Simulation summary

Calculations on MgMn2SnO6 (#146) with vdW-DF-cx yield a largest atomic spin magnetic moment of 4.160 Bohr magnetons.
With HISS, we obtain for HgCoC4N4Se4 (#82) ((001) plane strained biaxially by -0.8%) a largest atomic spin magnetic moment of 2.620 Bohr magnetons.
Calculations on CoNbO3 (R-3) with PBEsol+SOC yield a largest atomic spin magnetic moment of 1.854 Bohr magnetons and a highest atom-resolved orbital moment mL in absolute value of 0.151 Bohr magnetons.
With HSE06, we obtain for Pb2Mn2S3Te (Pm) (remark: not the ground state) a largest atomic spin magnetic moment of 4.503 Bohr magnetons.